Computed values

monoclinic C12H8N4Nd2O14 (C2/c, No. 15) by r2SCAN+rVV10 → hole eff. mass (4° from c) 2.4 mₑ, effective mass of holes in the b direction 4.3 mₑ, hole effective mass at 4° from the normal to the bc plane 12 mₑ
monoclinic Ca3Cu3(AsO4)4 (P2_1/c, No. 14) by r2SCAN → effective mass of holes in the b direction 3.0 mₑ, hole effective mass along a 28 mₑ